Computed values

| Crystal | Symmetry | System | Method | Remark | Result |
|---|---|---|---|---|---|
| cubic InP (110) covered by rhombohedral NaYS2 (10-14) | - | - | r2SCAN+rVV10 with HSE06 band edges | - | valence band offset ΔEv (positive if lower in the substrate) -1.21 eV; conduction band offset ΔEc (positive if lower in the substrate) 0.586 eV |
| Sc3BiN2 | #194 | - | HSE | - | calculated band gap including spin-orbit coupling 0.00 eV |
| Sn-for-Ga substitution at the Pt/GaAs interface, Pt(001) on GaAs(001) | - | 1.56×10¹⁴/cm² | r²SCAN | a lone dopant may differ; an idealized interface; this method failed its lab check on Si and Ge | electron injection barrier at the contact 0.72 eV; hole barrier height 0.24 eV |
| TiOCl | Pmmn | at 600 K | r2SCAN+U+rVV10 | - | phonon frequency below which 50% of the heat is carried for a grain size of 100 nm 133 cm^-1; phonon frequency below which 90% of the heat is carried for a grain size of 100 nm 562 cm^-1 |
| RhF3 | C2/c | - | r²SCAN | - | calculated direct band gap 0.74 eV |
| sodium tetrabromogallate (NaGaBr4) | #62 | - | r2SCAN+rVV10 and r2SCAN | - | strongest IR peak position 255 cm^-1; absolute infrared intensity of the most intense band 120 km/mol; total IR intensity 542 km/mol; highest polar LO phonon frequency 304 cm^-1 |
| SrSiN2 | P21/c | Si on N's site, site 4e at 0.28 0.73 0.12 | r2SCAN with HSE06 band edges | further charges may be stable | zero-phonon line energy E_ZPL for capture of an electron by the defect with charge 0 2.21 eV; relaxation energy for electron capture in charge state 0 0.69 eV; avg. phonon energy (e⁻ capture at q = 0) 61 meV; lower limit of the Huang-Rhys parameter for electron capture at q = 0 11.4; luminescence band maximum for radiative capture of an electron by the defect with charge 0 1.52 eV |
| Pd3MgO6 | #65 | - | r²SCAN | - | conduction-band density-of-states effective mass 2.8 m_e; effective density of states in the conduction band at 300 K 1.2e+20 per cm³; energy of the next conduction band above the lowest one 0.04 eV; hole effective mass mp* 1.5 m_e; density of states effective mass of holes 4.5 m_e; valence-band effective DOS at 300 K 2.4e+20 per cm³ |